[DFT (r2SCAN)] Sr2(BH4)3F (Cmcm): total magnetic moment = 0.00 μB per formula unit